First-principles data

Compound & Space group & Case & Functional & Surface ionization energy [eV] \\
\hline
Ge2 Sb2 Se5 & P-3m1 & (01-13) surface, outermost layer GeSbSe2, subsurface Se, from the bulk band edges & HSE06 & 4.47 \\
F6 Rh1 Zn1 & R-3 & (0001) surface, outermost layer Zn, subsurface 3 F, from the bulk band edges & r²SCAN & 8.53 \\